First-principles data

L12 Ni₃Fe, Ta substituting for Ni, 1-in-24 replacement
functional: r2SCAN
lattice constant a: 3.539 Å
mean distance from the doped site to its 12 nearest neighbours: 2.563 Å
change in volume per atom: 2.199 %

ordered Ba₀.₇₅Sr₂.₂₅BiBr₃(021) (C2)
functional: r2SCAN
surface energy: 0.2 J/m2